Ti<sub>2</sub>TaAl<sub>3</sub> (Pmmm) | PBEsol+DMFT | electronic specific-heat coefficient γ 10.716 mJ/(mol K²)
LaPdGaAl2, (100) film, about 9 Å thick ({100} on the underlying tetragonal axes), with In for the outermost Al | PBEsol+DMFT | electronic specific-heat coefficient γ 8.415 mJ/(mol K²)